First-principles data

According to r2SCAN+U and HSE06, FeGaF₅ in Immm, no. 71 (remark: has imaginary modes) has a largest ω_LO among the polar modes of 715 cm^-1.
According to r2SCAN, NbCo3Ga2 in P4/mmm has a volume-normalised absorption cross-section of a small spherical particle in water over 400–700 nm of 14 μm²/μm³ and a volume-normalised absorption cross-section of a small spherical particle in water over 700–1350 nm of 5.4 μm²/μm³.
According to r2SCAN with HSE06 band edges, antisite Ba on the Sc sublattice (Ba_Sc) in Ba₂Sc₂(B₂O₅)(BO₃)₂ in C2/c, no. 15 (4a position with (x, y, z) = (0, 0, 0)) (remark: further charges may be stable) has a 0–0 transition energy for electron capture starting from charge state 0 of 4.12 eV, a reorganisation energy λ for electron capture by a centre of charge 0 of 1.24 eV, an average phonon energy for electron capture in charge state 0 of 84 meV, a classical barrier for nonradiative electron capture in the 0 charge state of 1.68 eV, a photoluminescence peak energy for radiative recombination of a conduction-band electron with the defect in charge state 0 of 2.88 eV and a spectral width of the emission at T = 300 K (e⁻ capture, initial q = 0) of 0.79 eV.
According to r2SCAN+rVV10 with HSE06 band edges, SrZn₂As₂ (0001) covered by Ru₇B₃ (0001) (remark: this method failed a lab check: a barrier's change between two metals on one substrate) has an electron Schottky barrier of 0.592 eV and a hole Schottky barrier of 0.495 eV.
At the r2SCAN level, TaBeB in P6̄m2, no. 187 shows a √⟨v_F²⟩ of 4.64 10⁵ m/s, an a-axis plasma energy ħω_p of 1.70 eV, an intraband plasma frequency for b-axis polarisation of 1.70 eV and a plasma frequency along the c axis of 1.73 eV.
At the r2SCAN level, SrMg2Ag4 in I4/mmm shows a C11 of 96.0 GPa, a C12 of 52.5 GPa, a C13 of 31.1 GPa, a C33 of 96.6 GPa, a C44 of 16.9 GPa and a C66 of 23.0 GPa.
At the OFR2 level, Sn2SiGe2 in R3m (remark: doubtful: it includes the strain energy of another functional's geometry) shows a formation energy per atom of 0.1 eV/atom.
At the r2SCAN level, Heusler HfPd2Sn in Fm-3m (+1.6% biaxial strain in the (001) plane) shows a ρ of 12.01 g/cm3, a mean NN distance of 2.841 Å, a minimum first-shell distance around Hf of 2.841 Å, a longest Hf–X distance (X = first-shell neighbor) of 2.841 Å and a perpendicular strain ε_⊥ along the (001) normal of -3.201 %.